- K2OsO2BrCl3 (Fmm2, orthorhombic): PBEsol highest phonon frequency at q = 0 for the cell used in the calculation 915.9 cm-1
- lithium aluminum selenide (LiAlSe2) (I-42d, tetragonal): r2SCAN density ρ 3.43 g/cm^3, energy above the convex hull of competing phases -101 meV/atom, cohesive energy Ec 3.82 eV atom⁻¹
- Nb3Ga–O-terminated diamond(001) interface: r2SCAN interface energy -4.04 J m⁻²
- Li4CuHgGe2 (P-4m2, tetragonal): r2SCAN+rVV10 magnetic moment per atom 0.0 μB per atom
- film of Si(110) on ZnSnP2(110): r2SCAN+rVV10 with HSE06 band edges Ev(film) - Ev(substrate) 0.0218 eV, Ec(film) - Ec(substrate) -0.580 eV
- SrGaSi (Pmmm, orthorhombic): r2SCAN Sr-4d N(EF) per eV per Sr atom 0.49, Ga-4s N(EF) per eV per Ga atom 0.025, Ga-4p N(EF) per eV per Ga atom 0.21, Si-3p N(EF) per eV per Si atom 0.18
- PbNp2Br8 (C2/m): r2SCAN+rVV10 μ_0M_s 0.27 T
- CaW2O2(PO4)2 (Fddd, orthorhombic): r2SCAN+U Vzz(P) 1.14 ×10²¹ V/m², quadrupole asymmetry parameter for phosphorus 0.36